Calculated properties

* B2 TmIr: r2SCAN (remark: 4f levels left out) theoretical band gap 0.00 eV
* Pr2Dy3Au4 (P63/mcm): r2SCAN formation energy -0.76 eV/atom